DFT results

Compound  Method  Remark  Mass density [g/cm³]
amorphous Sb28Ge23P14Te35  r²SCAN+rVV10  a learned potential made the glass  5.51